Ca3Bi4 (space group Cmcm) by r2SCAN+rVV10 => volume of the conventional unit cell (Z = 4) 892.9 Å³
Mg2STe (space group Pmc21) by r2SCAN50 => volume of the conventional unit cell (8 atoms) 216.3 Å³, volume per atom 27.04 Å³
ScCoGe (space group Pnma) by DFT-r2SCAN => volume of the conventional unit cell (Z = 4) 184.8 Å³, volume per atom 15.40 Å³
SnPb2O4 (space group P1) by DFT (LDA) => volume of the conventional unit cell (14 atoms) 233.4 Å³, volume per atom 16.67 Å³
TlAlS2 (space group C2/c) by MACE-MPA-0 (machine-learned potential) (remark: doubtful: it relaxed to a cell whose proportions differ from the given one's by over 8%) => volume of the conventional unit cell (16 atoms) 449.2 Å³, volume per atom 28.07 Å³
ScAlO3 (scandium orthoaluminate) (space group R-3) by DFT (LDA) => volume of the conventional unit cell (hexagonal axes) 290.2 Å³, number of atoms in the cell 30
In4P3Te (space group Pm-3m) by SCAN => volume of the conventional unit cell (8 atoms) 183.6 Å³
Cu2Te (space group Fm-3m) by SevenNet-l3i5 (machine-learned potential) => volume of the conventional unit cell (Z = 4) 232.2 Å³
Na2RhH2 (space group I4/mmm) by rev-vdW-DF2 => volume of the conventional unit cell 129.7 Å³, number of formula units Z 2, volume per atom 12.97 Å³
Fe2Pd (space group I4/mmm) by DFT-r2SCAN => volume of the conventional unit cell 79.20 Å³, number of atoms in the cell 6, volume per atom 13.20 Å³
TaNbZn4Tl2 (space group P4/mmm) by DFT-PBEsol => volume of the conventional unit cell 268.0 Å³, number of formula units Z 2
NbPt4Pd2 (space group C2/m) by PET-OMAD-S (machine-learned potential) => volume of the conventional unit cell 210.8 Å³, number of atoms in the cell 14, volume per atom 15.06 Å³
CdZn3S3Te (space group Pmm2) by Stillinger-Weber (force field) => volume of the conventional unit cell 185.9 Å³, number of formula units Z 1, volume per atom 23.24 Å³
TiCoNi2 (space group P4/mmm) by DFT-r2SCAN => volume of the conventional unit cell 45.52 Å³, number of formula units Z 1, volume per atom 11.38 Å³
Pb2TiRuO6 (space group Pm) by rVV10 => volume of the conventional unit cell 143.1 Å³, number of atoms in the cell 10
ScSi3Te6 (space group R3) by r2SCAN+D4 => volume of the conventional unit cell (hexagonal axes, 30 atoms) 896.7 Å³